First-principles data

Mn3InGaAs4 (P3m1) by r2SCAN+rVV10 → ΔEf -0.37 eV/atom
triclinic Fe2P2O7 (No. 2) by r2SCAN+U → bulk modulus divided by modulus of rigidity 2.15, longitudinal wave velocity 6.80 km/s, transverse elastic wave velocity vt 3.64 km/s, average acoustic velocity 4.07 km/s, Debye temperature 541 K, theoretical minimum κL 1.6 W/(m·K)
orthorhombic Ca3In2As4 (No. 58), In antisite on the Ca site (In_Ca), site 2a at 0 0 0 by r2SCAN+rVV10 with HSE06 band edges → no. of unpaired electrons for defect charge +1 0.00, no. of unpaired electrons for defect charge 0 1, no. of unpaired electrons for defect charge -1 0.00
trigonal InGe4SbTe6 (No. 164) by r2SCAN+rVV10 → rigidity modulus 30 GPa, tensile modulus 73 GPa
triclinic ZnIn3AsTe4 (No. 1) by r2SCAN+rVV10 shifted to the HSE06 gap → n(0) 3.03, high-frequency relative permittivity 9.16, refractive index n (λ = 589 nm) 3.59, birefringence Δn at long wavelengths 0.045, birefringence (λ = 589 nm) 0.083, lowest photon energy with direct absorption coefficient α_dir ≥ 1 μm⁻¹ 1.53 eV
perovskite LaInO3 by DFT-r2SCAN → rigidity modulus 62.9 GPa, tensile modulus 167 GPa, Poisson's coefficient ν 0.33, mass density 7.12 g cm⁻³, incompressibility K 158 GPa, universal anisotropy index (5G_V/GR + KV/KR − 6) 0.08
monoclinic Cs2Ge2S5 (No. 15) by r2SCAN+rVV10 → bulk modulus divided by modulus of rigidity 2.34, longitudinal wave velocity 2.68 km/s, transverse elastic wave velocity vt 1.40 km/s, average acoustic velocity 1.57 km/s, Debye temperature 148 K, theoretical minimum κL 0.31 W/(m·K)
triclinic Ge2O3F2 (No. 2) by DFT-r2SCAN → energy above the ground-state hull 89 meV atom⁻¹, cohesive energy per atom 4.56 eV/atom, mass density 5.62 g cm⁻³
orthorhombic Ba4GaSbO8 (No. 65), at 300 K by DFT-r2SCAN → lattice thermal conductivity along the a axis within a single 100 nm grain 2.9 W/(m·K), intragranular κ_lat along the b axis (grain size 100 nm) 2.1 W/(m·K), grain-interior phonon thermal conductivity parallel to c at 100 nm grain size 2.9 W/(m·K)
Nb3Sn(111)/SrMg2Sb2(0001) interface by r2SCAN+rVV10 with HSE06 band edges (remark: this method failed a lab check: a barrier's change between two metals on one substrate) → n-type SBH 0.51 eV, p-type SBH 0.79 eV
rhombohedral SrCaNF (No. 160) by r2SCAN + spin-orbit coupling → SOC-induced valence-band spin splitting 1 meV, spin splitting of the conduction band 0.00 meV
Cu2MnSnTe4 (I-42m) by r2SCAN+rVV10 → absolute local spin moment on Mn including SOC 4.31 μ_B
delafossite CuGaO2 (R-3m), holes by r2SCAN + spin-orbit coupling (remark: The undoped crystal's own electrons and holes change the coefficient by 10 μV/K or more up to 10¹⁸ per cm³ at 900 K, and the second set's often at heavier doping and lower temperature too. Those values hang on the gap, and on giving electrons and holes the same relaxation time. r2SCAN usually makes a gap too narrow. HSE06 gives these bands a gap of 2.43 eV) → thermoelectric power (TEP) at room temperature with doping of 1e+18 per cubic centimetre 800 μV K⁻¹, thermoelectric power (TEP) at room temperature with doping of 1e+19 per cubic centimetre 602 μV K⁻¹, thermoelectric power (TEP) at room temperature with doping of 1e+20 per cubic centimetre 404 μV K⁻¹, thermoelectric power (TEP) at room temperature with doping of 1e+21 per cubic centimetre 206 μV K⁻¹
amorphous In81Ga19 oxide by r2SCAN+rVV10 (remark: a learned potential made the glass) → Cahill-Watson-Pohl minimum thermal conductivity at room temperature 0.90 W/(m·K), high-temperature k_min from the Cahill model 1.0 W/(m·K), longitudinal sound velocity vl 4.95 km/s, shear sound velocity 2.47 km/s
triclinic C34H30N2NiO12 (No. 2) by r2SCAN+rVV10 → atomic volume 9.6 Å^3/atom
monoclinic Ag2BiScS4 (No. 10) by HSE06 + spin-orbit coupling → S (undoped, highest-σ direction, 600 K) 582 μV K⁻¹, S (undoped, highest-σ direction, 900 K) 383 μV K⁻¹, undoped Seebeck coefficient along the second-best conducting direction at 600 K -434 μV K⁻¹, undoped Seebeck coefficient along the second-best conducting direction at 900 K -91 μV K⁻¹, thermoelectric power of the undoped crystal along its least conducting principal axis at 600 K 424 μV K⁻¹, thermoelectric power of the undoped crystal along its least conducting principal axis at 900 K 346 μV K⁻¹
(001) tetragonal LaCoGe3 surface (No. 107), terminated by Co over 2 Ge by DFT-r2SCAN → WF 4.44 eV
monoclinic In3Al2PSb4 (No. 5), -1.5% biaxial strain in the (001) plane by mTASK → calculated bandgap energy 1.60 eV
(10-11) rhombohedral Ta6V7 surface (No. 166), 12.8 Å film by PET-OMat-S (machine-learned potential) → surface energy per unit area 2.55 J/m²
La2LuV3O12 (C2/c), temperature: 300 by Boltzmann equation in the hybrid HSE06 → average lattice thermal conductivity at room temperature (HSE06) 2.43 W/(m·K), κL along the lowest-κ direction at room temperature (HSE06, BTE) 1.99 W/(m·K), κL anisotropy (max/min) at room temperature from the HSE06 phonon BTE 1.48, mean fractional phonon linewidth ⟨Γ/ω⟩ at room temperature from HSE06 2.4 %, wave-like tunneling fraction of κL at room temperature from the Boltzmann transport equation with HSE06 24.00 %
tetragonal CaMg3SiN4 (No. 88) by DFT-r2SCAN → ∂Eg/∂p 43.5 meV/GPa, calculated change in band gap per unit volumetric strain -5.62 eV, calculated direct-gap volume deformation potential aV -6.33 eV, incompressibility K 129 GPa
Ti2Ga3/c-BN(110) Schottky contact by DFT-r2SCAN → interface energy per unit area 3.63 J/m²
tetragonal InGaSb2 (No. 129) by DFT (LDA) (remark: doubtful: it includes the strain energy of another functional's geometry) → ΔEf 0.04 eV/atom
(101) tetragonal Mg2TeS surface (No. 122), terminated by a half-occupied layer of Te over Mg, from the bulk band edges by r2SCAN+rVV10 → E_vac − E_VBM 6.43 eV